Calculated properties

TaNbO5 (space group P-1) by DFT-r2SCAN => high-frequency dielectric constant ε∞ (r2SCAN) 5.41
Rb5NbS4F2 (space group Amm2) by r2SCAN+rVV10 => conduction-band effective mass 2.60 m0
ordered Mg0.5Zn1.5CoSn0.5Si0.5 (space group P3m1), periodic 2/2 multilayer by MACE-MPA-0 (machine-learned potential) => enthalpy of formation -0.1 eV atom⁻¹
MgSiF6 (space group R-3) by diffusion Monte Carlo on cohesion (with LDA's fixed nodes) => DMC atomization energy per atom 5.07 eV atom⁻¹
TcTeS (space group F-43m) by DFT-r2SCAN => enthalpy of formation -0.6 eV atom⁻¹
SnI2O6F2 (space group P21), T = 300 K by r2SCAN+rVV10 => cubic anharmonicity of the forces at classical thermal amplitudes as a percentage of the harmonic term 15, % of heat-carrying phonon scattering from 4ph processes 6, coherence contribution to lattice thermal conductivity in percent 9
Li2InBS4 (space group I-4) by MACE-MPA-0+D3(BJ) (machine-learned potential) => lowest zone-center optical phonon frequency (negative if imaginary) 99.83 cm⁻¹
ScSbSe (space group P4/nmm), copper dissolved at low concentration by DFT-r2SCAN (remark: it replaces Sc) => ΔH_sol at saturation 0.52 eV, change in volume on solute incorporation 6.1 Å³ per solute atom
RbZr2(PO4)3 (space group R-3c) by DFT-r2SCAN => K0 123 GPa
ThSc4Mg3 (space group P4/mmm) by DFT-r2SCAN => average net Bader charge per Th atom -1.15 e, average net Bader charge per Sc atom 0.91 e, average net Bader charge per Mg atom -0.82 e
C15 Laves phase CeIr2 by revPBE => volume per atom 19 Å³ per atom
Pr5Ru2O12 (space group C2/m) by DFT-HSE06 (remark: 4f levels left out) => calculated min. direct gap 1.95 eV
Ce7Ni3 (space group P63mc) by DFT-r2SCAN => bare plasma frequency ωpl 1.07 eV, square root of the mean-square Fermi velocity 0.75 ×10⁵ m/s, ρ0λ product 35.6 ×10⁻¹⁶ Ω m², lowest Drude plasma frequency 1.00 eV, plasma frequency along the direction where it is highest 1.18 eV, resistivity–mean free path product along the best axis 31.0 ×10⁻¹⁶ Ω m²
Li3YbSb2 (space group P-3m1) by DFT-r2SCAN => net magnetic moment μ 0.0 Bohr magnetons per atom
BeP2O6 (space group I-42d) by a fit to the RPA's screening (on r2SCAN's bands) => range-separation parameter 1.40 Å⁻¹
Sr2MgBiSb (space group Cmc21) by r2SCAN+rVV10 and r2SCAN => electron polaron coupling constant α 0.714, polaronic binding energy of a conduction electron 14 meV, electron-polaron mass m_pol 0.34 m0, hole–LO-phonon Fröhlich coupling αh 0.864, hole-polaron binding energy Eb 17 meV, mean polar LO phonon energy 19 meV
Ta2Se/single-layer MoSe2 contact by r2SCAN+rVV10 => work of adhesion W_adh for rigid separation 0.360 J/m², vertical distance between the monolayer and the surface 3.33 Å, contact work function 3.76 eV, vacuum-level shift ΔE_vac upon sheet adsorption 0.333 eV
alphaII-VO(PO4), electrons as charge carriers by HSE06+SOC (remark: The electrons are so heavy that they may hop rather than move in bands, which the calculation assumes) => Seebeck coefficient at 900 K and a carrier concentration of 1e+18 cm⁻³ -860 μV/K, Seebeck coefficient at 900 K and a carrier concentration of 1e+19 cm⁻³ -662 μV/K, Seebeck coefficient at 900 K and a carrier concentration of 1e+20 cm⁻³ -464 μV/K, Seebeck coefficient at 900 K and a carrier concentration of 1e+21 cm⁻³ -264 μV/K
Ba4AuO (space group I41/a) by DFT-r2SCAN => enthalpy of formation -1.1 eV atom⁻¹
AuCu3-type YIn3 by DFT-r2SCAN => superconducting critical temperature Tc at μ* = 0.10 1.6 K, superconducting critical temperature Tc at μ* = 0.16 0.51 K
Cs12Pb11GaBr24Cl12 (space group P1) by DFT-r2SCAN => elastic shear modulus 7 GPa, tensile modulus 19 GPa
2D heterostructure MoS2/WSe2 by r2SCAN+rVV10 => interface binding energy 17.66 meV/Å², vertical distance between the layers 3.485 Å, interface dipole Δ 0.052 eV
KSnIO6 (space group P312) by DFT-HSE06 => clamped-ion dielectric permittivity ε(∞) 2.74, lowest zone-centre optical mode frequency 101 cm⁻¹, max. Gamma-point phonon frequency (incl. LO/TO splitting) 745 cm⁻¹
BaSrMnS3 (space group Pnma) by r2SCAN+rVV10 => ratio of bulk modulus to shear modulus 1.78, longitudinal sound velocity 4.67 km/s, sound velocity vT (shear mode) 2.65 km/s, Debye-averaged speed of sound 2.95 km/s, Debye temperature 299 K, minimum phonon thermal conductivity 0.64 W/m·K